DFT results

| Compound | Symmetry | Method | Result |
|---|---|---|---|
| Cs2SiH6 | Fm-3m | PBEsol | volume of the conventional unit cell 579.4 Å³; number of atoms in the cell 36; volume per atom 16.09 Å³ |
| Al2AsIn2N3 | No. 6 | BLYP | volume of the conventional unit cell (Z = 1) 134.5 Å³ |
| AlZr2 | No. 140 | PBEsol | volume of the conventional unit cell 244.2 Å³; number of formula units Z 4 |
| O8P3Rb | No. 5 | r2SCAN | volume of the conventional unit cell (Z = 2) 451.7 Å³; volume per atom 18.82 Å³ |
| Ce2Cs3LiSe6 | No. 12 | r2SCAN+rVV10 | volume of the conventional unit cell 782.2 Å³; number of atoms in the cell 24 |
| SSeSn | No. 160 | rVV10 | volume of the conventional unit cell (hexagonal axes, 18 atoms) 440.8 Å³ |
| GeSi5 | No. 44 | PBEsol | volume of the conventional unit cell 245.4 Å³; number of atoms in the cell 12 |
| Cl4Ta | No. 12 | PBE+D3 | volume of the conventional unit cell 494.2 Å³; number of formula units Z 4 |